DFT results

Formula & Space group & Functional & Remark & Magnetic moment [μB/formula unit] \\
\hline
FeMnRu4Ti2 & P4/mmm & r2SCAN meta-GGA & - & 7.47 \\
CaCoSn & P4/nmm & MS-PBEl & other calculations of this phase find no net moment & 1.29 \\
AlF12Na6 & R-3 & r2SCAN meta-GGA & - & 3.00 \\
Co2P2O7·2H2O & P21/c & r2SCAN+U & - & 0.00 \\
HfCoAs & Pnma & r2SCAN meta-GGA & - & 0.00 \\
Al3CoNiRh & Immm & GGA-PBEsol & another spin order may be lower & 0.51 \\
MnMo2O4 & Fd-3m & r2SCAN+U & the magnetic order is undecided & 0.00 \\
AuCa3N & Pm-3m & r2SCAN meta-GGA & - & 0.00 \\
GaSe8Ti3V & R3m & r2SCAN meta-GGA & - & 2.00 \\
CaO3Pb & R3c & HSE06 hybrid DFT & - & 0.00 \\
BCoMn & Fmmm & r2SCAN meta-GGA & - & 1.88 \\
La4O & P3m1 & r2SCAN meta-GGA & - & 0.12 \\
Br3Sb & R-3c & r2SCAN meta-GGA & - & 0.00 \\
FeCoB2 & Pmc21 & r2SCAN meta-GGA & other calculations of this phase find no net moment & 1.20 \\
cubic perovskite FeO3Sr & - & revPBE & - & 3.39 \\
Ca6In2O & Fm-3m & r2SCAN meta-GGA & - & 1.76 \\
Ge3HfRu3Sc2 & Amm2 & r2SCAN meta-GGA & - & 0.01 \\
NaPbCu2Cl6 & P1 & r2SCAN+rVV10 & - & 1.0 \\
BaBe4O7Sn & P63mc & r2SCAN+rVV10 & - & 0.00 \\
Zr7In3N2 & Cmmm & GGA-PBEsol & - & 0.00 \\
O3PbS & P21/m & HSE06 hybrid DFT & - & 0.00 \\
F25Li2Mg22N7 & Amm2 & r2SCAN+rVV10 & - & 0.00 \\
In4IrY5 & P4/mmm & r2SCAN meta-GGA & - & 0.22 \\
Ba2Hg2Sr & P4/mbm & r2SCAN meta-GGA & - & 0.78 \\